- Sc2La2BaO7 (No. 136), La on the Ba site (LaBa): r²SCAN with HSE06 band edges (remark: further charges may be stable) unpaired-electron count n_unp at a net charge of +1 0.00, unpaired-electron count n_unp at a net charge of 0 1
- TeO2 (No. 43), Mn at the Te position (MnTe): r²SCAN with HSE06 band edges unpaired-electron count n_unp at a net charge of +3 0.00, unpaired-electron count n_unp at a net charge of +2 1, unpaired-electron count n_unp at a net charge of +1 2, unpaired-electron count n_unp at a net charge of 0 3, unpaired-electron count n_unp at a net charge of -1 4, unpaired-electron count n_unp at a net charge of -2 5
- Ca2B6O11 (No. 14), interstitial O (O_i): r²SCAN with HSE06 band edges (remark: further charges may be stable) unpaired-electron count n_unp at a net charge of 0 0.00, unpaired-electron count n_unp at a net charge of -1 1, unpaired-electron count n_unp at a net charge of -2 0.00
- Ga3O7P (No. 160), interstitial O (O_i): r²SCAN with HSE06 band edges unpaired-electron count n_unp at a net charge of +2 0.00, unpaired-electron count n_unp at a net charge of +1 1, unpaired-electron count n_unp at a net charge of 0 0.00, unpaired-electron count n_unp at a net charge of -1 1, unpaired-electron count n_unp at a net charge of -2 0.00
- lisiguangite (PtCuBiS3), Cu on the Pt site (CuPt): r²SCAN with HSE06 band edges (remark: further charges may be stable) unpaired-electron count n_unp at a net charge of 0 1, unpaired-electron count n_unp at a net charge of -1 0.00
- CuSrSb (No. 194), interstitial Sr (Sr_i): r²SCAN+rVV10 with HSE06 band edges (remark: further charges may be stable) unpaired-electron count n_unp at a net charge of +2 0.00, unpaired-electron count n_unp at a net charge of +1 1, unpaired-electron count n_unp at a net charge of 0 0.00
- double perovskite WCaSr2O6 (No. 14), O monovacancy (VO), Wyckoff 4e, x = 0.27, y = 0.73, z = 0.45: r²SCAN with HSE06 band edges (remark: further charges may be stable) unpaired-electron count n_unp at a net charge of +2 0.00, unpaired-electron count n_unp at a net charge of +1 1, unpaired-electron count n_unp at a net charge of 0 0.00
- CuCdGaS3 (Cm), Cu on Ga's site: r²SCAN with HSE06 band edges (remark: further charges may be stable) unpaired-electron count n_unp at a net charge of 0 0.00, unpaired-electron count n_unp at a net charge of -1 1, unpaired-electron count n_unp at a net charge of -2 0.00